| crystal | space group | method | lightness (L*) | a* (CIELAB colour) | CIELAB yellow-blue coordinate b* | CIELAB chroma C* |
|---|---|---|---|---|---|---|
| Ga$_{2}$Pd$_{5}$YLa | P4/mmm, no. 123 | DFT (r2SCAN) | 79 | -1 | 13 | 13 |
| YScMgAg | P4mm | DFT (r2SCAN) | 77 | 3 | 3 | 5 |
| Al$_{2}$Ag | Pmmn, no. 59 | DFT (r2SCAN) | 90 | 2 | -1 | 3 |
| La6Si2Te3S | C2/m | r2SCAN+rVV10 | 61 | -1 | -3 | 3 |
| Zn$_{2}$Au$_{3}$Mg | Cmmm, no. 65 | DFT (r2SCAN) | 89 | -1 | -5 | 5 |
| Sn$_{2}$Mn$_{3}$Ge | P6/mmm, no. 191 | DFT (r2SCAN) | 78 | -2 | 7 | 7 |
| Y$_{4}$SnCBi | Cmcm, no. 63 | DFT (r2SCAN) | 70 | -2 | 2 | 3 |
| RhRuBaGe$_{2}$ | I$\bar{4}$m2, no. 119 | DFT (r2SCAN) | 72 | -1 | 2 | 2 |
| IrNb$_{2}$Ta | Ama2, no. 40 | DFT (r2SCAN) | 84 | 0.00 | 0.00 | 0.00 |
| Pt$_{2}$La$_{2}$Ge | Immm, no. 71 | DFT (r2SCAN) | 77 | 0.00 | 6 | 6 |
| RhCu$_{2}$Se$_{4}$ | P2/m, no. 10 | DFT (r2SCAN) | 72 | -4 | -3 | 5 |
| Co$_{2}$FeMn | P4/mmm, no. 123 | DFT (r2SCAN) | 78 | 1 | -1 | 1 |
| Zn$_{2}$Au$_{4}$Y$_{3}$ | Amm2, no. 38 | DFT (r2SCAN) | 80 | -9 | 1 | 9 |
| Pd$_{7}$La$_{3}$B$_{2}$ | R$\bar{3}$m, no. 166 | DFT (r2SCAN) | 76 | 3 | 2 | 3 |
| Zn$_{3}$Ru$_{2}$La | P6/mmm, no. 191 | DFT (r2SCAN) | 84 | 4 | 5 | 6 |
| NiYBaO$_{4}$ | I4mm, no. 107 | r2SCAN+U | 41 | -2 | 2 | 3 |
| Ag$_{4}$PdSr | F$\bar{4}$3m, no. 216 | DFT (r2SCAN) | 83 | 0.00 | 13 | 13 |
| TaTiSe$_{4}$ | P2/m, no. 10 | r2SCAN+rVV10 | 65 | 7 | 17 | 18 |
| Ba2Zn3Al2 | C2/m | DFT (r2SCAN) | 81 | -1 | 3 | 3 |
| GaAuAg$_{2}$ | P4/mmm, no. 123 | DFT (r2SCAN) | 91 | -1 | 6 | 6 |
| Y3Pd4Si4 | Immm | DFT (r2SCAN) | 75 | 1 | 20 | 20 |
| Al$_{2}$Pd$_{5}$Sc | I4/mmm, no. 139 | DFT (r2SCAN) | 78 | 0.00 | -3 | 3 |
| Ti$_{8}$C$_{3}$N | P6$_{3}$mc, no. 186 | DFT (r2SCAN) | 74 | 2 | 7 | 8 |
| CaLaPdAg | F-43m | DFT (r2SCAN) | 77 | -10 | 14 | 17 |
| AlMgYCa | F$\bar{4}$3m, no. 216 | DFT (r2SCAN) | 78 | 3 | 0.00 | 3 |
| Pt$_{3}$La$_{2}$Ge$_{4}$Si | P$\bar{4}$m2, no. 115 | DFT (r2SCAN) | 78 | 3 | 2 | 4 |
| CsCl-type CuTi | - | DFT (r2SCAN) | 74 | -3 | 6 | 7 |
| Ca2Au3Zn4Ga | P-4m2 | DFT (r2SCAN) | 89 | 0.00 | 4 | 4 |
| ZnCuZr | Immm, no. 71 | DFT (r2SCAN) | 85 | -2 | 10 | 10 |
| Pd2TbGe2 | I4/mmm | DFT (r2SCAN) | 73 | 7 | 8 | 11 |
| Ag$_{2}$Ba$_{3}$P$_{4}$ | C2/m, no. 12 | r2SCAN+rVV10 | 65 | -3 | -2 | 4 |
| Bi$_{2}$GaIn$_{6}$ | C2/m, no. 12 | r2SCAN+rVV10 | 92 | 0.00 | 1 | 1 |